First-principles data

Within HSE06 without dispersion (on r²SCAN+rVV10's structures), rhombohedral Sb₂Te₃ (space group R-3m) (scheme: MBD-FI, parts: layers) is found to have an exfoliation energy per unit area from dispersion-uncorrected HSE06 of 1.4 meV/Å².